AlCNSi in #156 by r2SCAN with spin–orbit coupling -> valence-band spin splitting 0.00 meV, energy separation of the spin-split conduction bands 0.00 meV